At the r2SCAN+rVV10 level, MnZnF4 in Pnc2 (remark: not the ground state) shows a largest spin moment on one atom of 4.385 μB and an energy relative to the P-1 structure of -1.03 meV/atom.
At the r2SCAN+rVV10 level, C8H10I2 in C2/c shows an electrons per atom (filled shells, C 2p) of 3.2, an electrons per atom (filled shells, H 1s) of 0.7, a band centre from the valence band top (filled shells, H 1s) of -5.06 eV, an electrons per atom (filled shells, I 5p) of 5.0 and a band centre from the valence band top (filled shells, I 5p) of -1.61 eV.
At the PBEsol+U level, spinel MnGa2O4 shows a highest polar longitudinal frequency of 639 cm-1.
At the r2SCAN+rVV10 shifted to the HSE06 gap level, C16H12BrFO2S in P-1 shows an onset of direct absorption at 1 per μm of 4.69 eV, a calculated onset above band gap of 0.28 eV, an onset of direct absorption at 10 per μm of 4.81 eV, a direct absorption at 589 nm of 0.00 per μm and an efficiency of an ideal solar cell 0.5 μm thick by direct absorption of 0.0 %.
At the DFT (r2SCAN) level, Ac2Mn2O3Se2 in I4/mmm shows an energy above hull of 0.0 meV/atom, a cohesive energy of 5.54 eV/atom, a density of 7.45 g/cm³ and a formation energy with spin-orbit coupling of -2.528 eV/atom.
According to r2SCAN+rVV10, Tl2Pu2HfSe6 in C2/m has a site moments (Pu) of 4.81 μB.
At the DFT (r2SCAN) level, SrPdAl6 in P4/mmm shows a volume of 20 Å³/atom.
At the hybrid DFT (HSE06) level, TlIn2NpBr6 in R3 shows a calculated band gap of 3.2 eV.
At the hybrid DFT (HSE06) level, TiNi3Au2 in Cmmm shows an energy of formation of -0.2 eV/atom.
According to r2SCAN with HSE06 band edges, a tantalum vacancy defect in Ta2RuPtSn2 in I-42d has a zero phonon line (hole capture at charge -2) of 0.74 eV, a relaxation energy (hole capture at charge -2) of 0.11 eV, a mean phonon energy (hole capture at charge -2) of 20 meV, a lower bound on the Huang Rhys factor (hole capture at charge -2) of 5.4, a classical barrier to nonradiative capture (hole capture at charge -2) of 0.95 eV and an emission peak if radiative (hole capture at charge -2) of 0.64 eV.
At the DFT (r2SCAN) level, Co4Mn19Se14 in P-4m2 shows a calculated band gap of 0.0 eV.
According to r2SCAN+rVV10 shifted to the HSE06 gap, C12H17Cl2NO4 in P-1 has a calculated onset above band gap of 0.17 eV, an onset of direct absorption at 10 per μm of 3.20 eV, a direct absorption at 589 nm of 0.00 per μm and an efficiency of an ideal solar cell 0.5 μm thick by direct absorption of 11.0 %.
At the DFT-PBEsol level, ScPt6Al in P4/mmm (remark: without LO-TO splitting) shows a top optical phonon of 279 cm-1.
According to DFT (r2SCAN), Sr2PdPt2 in Immm has a plasma energy of 3.3 eV, a root mean square Fermi speed of 0.48 ×10⁶ m/s, a coupling weighted logarithmic mean phonon energy of 11 meV, a coupling weighted root mean square phonon energy of 12 meV, a lambda times mean square phonon energy of 49 meV² and a phonon energy below which half of lambda lies of 11 meV.
At the DFT (r2SCAN) level, Ti2Ta5Nb5 in C2/m shows a resistivity times mean free path along worst axis of 11.0 ×10⁻¹⁶ Ω m².
At the DFT (r2SCAN) level, Zn2In2Sn in P2/m shows a states at the Fermi level of 0.38 per eV per atom.